When ThIrSi in #194 is calculated with PBEsol, the unit cell volume is 121.2 Å³ and the number of formula units Z is 2. When TiCoNi2Al2 in #156 is calculated with PBE, the unit-cell volume is 74.62 Å³, the number of atoms in the cell is 6 and the volume per atom is 12.44 Å³. We ran WC on Pb2SeTe in #156 and found that its volume of the unit cell is 154.0 Å³ and its number of atoms in the cell is 4. We ran r2SCAN on AgAsSe2 in #166 and found that its conventional cell volume (hexagonal axes) is 257.2 Å³ and its number of formula units Z is 3. When Na2Cu2HfS4 in #12 is calculated with HSE06, the unit cell volume is 335.3 Å³ and the number of atoms in the cell is 18. When m-zirconia is calculated with r2SCAN+D4, the cell volume V is 140.6 Å³, the number of atoms in the cell is 12 and the volume per atom is 11.72 Å³. We ran r2SCAN on Ca2InAlO5 in Cmc21 and found that its conventional cell volume is 434.9 Å³, its number of formula units Z is 4 and its volume per atom is 12.08 Å³. When Y4HfRh5 in #123 is calculated with r2SCAN, the unit cell volume is 193.9 Å³ and the number of formula units Z is 1. When Zr4FeCo in #97 is calculated with HISS+SOC, the volume of the conventional unit cell (Z = 2) is 222.5 Å³. We ran PBEsol on Cd4ZnTe5 in #82 and found that its unit-cell volume is 655.7 Å³ and its number of atoms in the cell is 20. When Ti4CrWGa4 in #83 is calculated with MACE-MPA-0 (machine-learned potential), the unit cell volume (Z = 1) is 158.6 Å³ and the volume per atom is 15.86 Å³. When YGa3O6 in P21/c is calculated with r2SCAN, the volume of the conventional unit cell is 477.2 Å³ and the number of atoms in the cell is 40. When tiemannite (mercury selenide) is calculated with Stillinger-Weber (force field), the volume of the unit cell (8 atoms) is 225.2 Å³. When C2Ge7Si3 in P3m1 is calculated with LDA, the unit-cell volume (12 atoms) is 214.1 Å³ and the volume per atom is 17.84 Å³. We ran r2SCAN on Sc4In2O9 in P-3c1 and found that its cell volume V is 361.5 Å³ and its number of atoms in the cell is 30. When Ba15Sc16Ir4O45 in #1 is calculated with r2SCAN, the cell volume V (80 atoms) is 1132 Å³. When claudetite (As2O3) in P21/c is calculated with PET-OMat (a learned potential that was trained on PBE), at its own relaxed structure and not DFT's, the conventional cell volume is 370.6 Å³ and the number of atoms in the cell is 20. When HgVO3 in #12 is calculated with r2SCAN+rVV10, the conventional cell volume (Z = 4) is 302.6 Å³. When Ta3In in #65 is calculated with PET-OMat-S (machine-learned potential), the volume of the conventional unit cell (Z = 2) is 153.8 Å³ and the volume per atom is 19.23 Å³. We ran r2SCAN+U on Mo3O5 in #14 and found that its cell volume (32 atoms) is 376.0 Å³ and its volume per atom is 11.75 Å³. We ran PBE on titanium tetrachloride (TiCl4) in #14 (remark: it relaxed far from the starting structure) and found that its unit cell volume is 836.0 Å³ and its number of formula units Z is 4. We ran r2SCAN+rVV10 on Ba4NbAs4 in #137 and found that its volume of the unit cell (18 atoms) is 615.6 Å³ and its volume per atom is 34.20 Å³. We ran r2SCAN+U+rVV10 on InCrF5 in #2 and found that its volume of the unit cell is 100.4 Å³ and its number of atoms in the cell is 7. When LaPO4 in I41/a is calculated with PBEsol, the unit-cell volume is 292.5 Å³ and the number of atoms in the cell is 24. When CsY10O10 in #139 is calculated with r2SCAN+rVV10, the unit cell volume (Z = 2) is 992.0 Å³. We ran HSE06 on Ni2GeS4 in #227 and found that its unit cell volume is 924.5 Å³ and its number of atoms in the cell is 56. We ran PET-MAD-S 1.6 (machine-learned potential) on Cs2SrSnTe4 in #121 and found that its unit-cell volume is 688.9 Å³ and its number of formula units Z is 2. We ran r2SCAN on TaZn2 in #194 and found that its cell volume V is 174.5 Å³ and its number of atoms in the cell is 12. We ran BLYP on Pt2CuAl in P4mm and found that its volume of the conventional unit cell is 62.17 Å³, its number of formula units Z is 1 and its volume per atom is 15.54 Å³. We ran r2SCAN+U on Y2MnFeO6 in P21/c and found that its cell volume is 226.4 Å³ and its number of formula units Z is 2. When LiPdH in #123 is calculated with r2SCAN, the unit-cell volume is 29.91 Å³ and the number of atoms in the cell is 3. We ran r2SCAN+rVV10 on CsAuP in #64 and found that its unit cell volume is 721.7 Å³ and its number of formula units Z is 8.